Calculated properties

According to PBEsol, MgLaNi2As2 (space group P-3m1, #164) has a unit cell volume of 101.4 Å³ and a number of formula units Z of 1.

At the PET-OMAD-S (machine-learned potential) level, ordered In0.5Al0.5Sb (space group Pmn21, #31) shows a volume of the conventional unit cell (8 atoms) of 253.3 Å³.

At the PBEsol level, SnFCl (space group P4/nmm, #129) shows a unit-cell volume (Z = 2) of 113.6 Å³.

According to r2SCAN, Cu3PS4 (space group Pc) has a volume of the conventional unit cell of 285.4 Å³ and a number of formula units Z of 2.

At the r2SCAN level, Ba6Re2ON6 (space group R-3, #148) shows a cell volume V (hexagonal axes) of 997.2 Å³ and a number of atoms in the cell of 45.

According to BEEF-vdW, Cd8O2Se5S (space group P1, #1) has a volume of the unit cell (Z = 1) of 419.1 Å³.

According to r²SCAN+U, cesium hexachlorotungstate(V) (space group C2/c, #15) has a cell volume V (32 atoms) of 954.9 Å³.

At the PBEsol level, Ga5AlN6 (space group C222, #21) shows a volume of the conventional unit cell of 269.3 Å³, a number of formula units Z of 2 and a volume per atom of 11.22 Å³.

At the r²SCAN+rVV10 level, SrGdCuTeSe2 (space group Cmcm, #63) shows a unit cell volume of 646.3 Å³ and a number of atoms in the cell of 24.

At the r²SCAN+SOC level, ScRh2PtB (space group P4/mmm, #123) shows a volume of the unit cell (5 atoms) of 70.17 Å³.

At the PET-OMAD-S (machine-learned potential) level, Li3In (space group I4/mmm, #139) shows a cell volume V (Z = 2) of 140.6 Å³.

At the SevenNet-l3i5 (machine-learned potential) level, hcp elemental magnesium (space group P63/mmc, #194) shows a cell volume (2 atoms) of 45.83 Å³.

At the PBEsol level, MoOS (space group Cmmm, #65) shows a cell volume (12 atoms) of 168.5 Å³.

At the r²SCAN+SOC level, K2SrIn (space group P4/mmm) shows a unit-cell volume of 203.6 Å³ and a number of atoms in the cell of 4.

At the r2SCAN level, MgRh3In2 (space group P-3m1) shows a cell volume of 95.21 Å³ and a number of atoms in the cell of 6.

According to r2SCAN, LiBe2Ge2 (space group P4/nmm, #129) has a volume of the unit cell of 143.6 Å³ and a number of formula units Z of 2.

According to r²SCAN+rVV10, RbKTe (space group P4/nmm) has a unit cell volume (6 atoms) of 259.4 Å³ and a volume per atom of 43.23 Å³.

According to PBE, B2 rhodium aluminide has a unit cell volume of 27.05 Å³ and a number of formula units Z of 1.

According to PET-OMat-S (machine-learned potential), CrHg6 (space group Fm-3m, #225) has a cell volume V of 712.3 Å³ and a number of atoms in the cell of 28.

At the r2SCAN level, CaNi9Rh3Ge2As5 (space group Pm, #6) shows a unit cell volume (Z = 1) of 278.6 Å³.

According to PBEsol, Cs5H3F2 (space group C2/m) has a cell volume of 570.7 Å³ and a number of formula units Z of 2.

At the PBEsol level, SbBPAs (space group R3m, #160) shows a cell volume (hexagonal axes, 12 atoms) of 216.9 Å³.

At the PBE+D3(BJ) level, InGa2AlS6 (space group R3, #146) shows a cell volume V (hexagonal axes) of 563.6 Å³ and a number of formula units Z of 3.

According to PBE+U, LiCoSi2O6 (space group Cc, #9) has a unit-cell volume of 528.0 Å³ and a number of atoms in the cell of 40.